Computed values

1. film of hexagonal LaZn₅ (0001) on orthorhombic KAs (001): r2SCAN+rVV10 (remark: this method failed a lab check: work of separation) interface separation energy 0.718 J/m2
2. film of cubic CrN (100) on cubic Mg₃NF₃ (100): r2SCAN+rVV10 interface separation energy 2.72 J/m2, shortest interatomic distance across the interface 2.13 Å, interface dipole potential 1.05 eV
3. film of cubic MnS (100) on tetragonal TeO₂ (100): r2SCAN+rVV10 interface separation energy 0.374 J/m2, shortest interatomic distance across the interface 2.03 Å, interface dipole potential 0.677 eV
4. film of cubic Mg₂Si (110) on cubic CsBr (110), lattice match 2: r2SCAN+rVV10 interface separation energy 0.329 J/m2, shortest interatomic distance across the interface 2.62 Å, interface dipole potential 1.98 eV
5. film of hexagonal Hf (0001) on trigonal La₂O₃ (0001): r2SCAN+rVV10 (remark: this method failed a lab check: work of separation) interface separation energy 1.82 J/m2
6. film of monoclinic GdNbO₄ (110) on tetragonal CuGaS₂ (101): r2SCAN+rVV10 interface separation energy 1.13 J/m2, shortest interatomic distance across the interface 1.91 Å, interface dipole potential -2.12 eV
7. film of tetragonal Sm₂O₂Te (102) on trigonal Ge₂As₂Te₅ (0001): r2SCAN+rVV10 interface separation energy 0.45 J/m2, shortest interatomic distance across the interface 3.40 Å, interface dipole potential -0.58 eV
8. film of tetragonal KN₃ (001) on cubic PbS (100): r2SCAN+rVV10 interface separation energy 0.329 J/m2, shortest interatomic distance across the interface 2.90 Å, interface dipole potential -0.339 eV
9. film of hexagonal LaZn₅ (0001) on monoclinic MoO₂ (010): r2SCAN+rVV10 interface separation energy 2.06 J/m2, shortest interatomic distance across the interface 1.94 Å, V_CPD -2.40 eV
10. film of tetragonal TaO₂ (110) on tetragonal GeO₂ (100): r2SCAN+rVV10 (remark: this method failed a lab check: work of separation) interface separation energy 1.55 J/m2
11. P63/mmc GaS(0001) on Pn-3m Cu2O(111): r2SCAN+rVV10 interface separation energy 0.497 J/m2, shortest interatomic distance across the interface 2.29 Å, interface dipole potential -0.708 eV
12. film of cubic BaS (100) on rhombohedral BaTiF₆ (101̄0): r2SCAN+rVV10 interface separation energy 0.259 J/m2, shortest interatomic distance across the interface 2.75 Å, interface dipole potential -0.207 eV